[SevenNet-0 (machine-learned potential)] rhombohedral Sn5Si8C [R3m, rhombohedral] (remark: doubtful: it relaxed to a cell whose proportions differ from the given one's by over 8%; without LO-TO splitting): maximum zone-center phonon frequency (no LO-TO splitting) = 464 cm⁻¹
[MACE-MPA-0 (machine-learned potential)] cubic LiAg2Si [Fm-3m, cubic] (remark: without LO-TO splitting): maximum zone-center phonon frequency (no LO-TO splitting) = 341 cm⁻¹
[r²SCAN] TlSe-type InGaTe2 [I4/mcm], -2% biaxial strain in the (110) plane (remark: without LO-TO splitting): maximum zone-center phonon frequency (no LO-TO splitting) = 230 cm⁻¹
[SevenNet-0 (machine-learned potential)] tetragonal Cu4MnTe4 [I-42m, tetragonal] (remark: without LO-TO splitting): maximum zone-center phonon frequency (no LO-TO splitting) = 185 cm⁻¹
[r²SCAN] alpha-MgH2 [P42/mnm, tetragonal] (remark: without LO-TO splitting): maximum zone-center phonon frequency (no LO-TO splitting) = 1517 cm⁻¹
[HSE06] orthorhombic MgCd5Te6 [C222, orthorhombic], [010]–[001] shear strain: +1.5% (remark: without LO-TO splitting): maximum zone-center phonon frequency (no LO-TO splitting) = 247 cm⁻¹
[PBEsol] Sr2ZnTe2F2 [P-4m2], +3.6% biaxial strain in the (100) plane, other dimensions held (remark: without LO-TO splitting): maximum zone-center phonon frequency (no LO-TO splitting) = 255 cm⁻¹
[r²SCAN] orthorhombic B5N3PAs [Imm2, orthorhombic], 4 GPa (remark: without LO-TO splitting): maximum zone-center phonon frequency (no LO-TO splitting) = 1052 cm⁻¹
[PET-MAD-S 1.6 (machine-learned potential)] tetragonal CaAg2InS4 [I-42m, tetragonal] (remark: without LO-TO splitting): maximum zone-center phonon frequency (no LO-TO splitting) = 317 cm⁻¹
[r2SCAN+U] monoclinic Ca2Mn(BO3)2 [C2/m, monoclinic] (remark: has imaginary modes; without LO-TO splitting): maximum zone-center phonon frequency (no LO-TO splitting) = 1297 cm⁻¹
[PBEsol] rhombohedral ordered In0.2Ga0.8P0.6As0.4 [R3m, rhombohedral], uniaxial strain ε = +0.5% along [11-20] (remark: without LO-TO splitting): maximum zone-center phonon frequency (no LO-TO splitting) = 372 cm⁻¹
[r2SCAN+U] tetragonal FeMoO4F [P4/nmm, tetragonal] (remark: has imaginary modes; without LO-TO splitting): maximum zone-center phonon frequency (no LO-TO splitting) = 978 cm⁻¹
[r²SCAN] tetragonal B2PAs [P-4m2, tetragonal], [100]–[001] shear strain: +3% (remark: without LO-TO splitting): maximum zone-center phonon frequency (no LO-TO splitting) = 781 cm⁻¹
[PBEsol] tetragonal BaLaCoSe4 [I4mm, tetragonal] (remark: without LO-TO splitting): maximum zone-center phonon frequency (no LO-TO splitting) = 307 cm⁻¹
[PBEsol] PbTa2O6 [P4/mmm], +1.5% uniaxial strain along [001] (remark: without LO-TO splitting): maximum zone-center phonon frequency (no LO-TO splitting) = 835 cm⁻¹
[optB88-vdW] trigonal Sr2SI2 [P-3m1, trigonal] (remark: without LO-TO splitting): maximum zone-center phonon frequency (no LO-TO splitting) = 225 cm⁻¹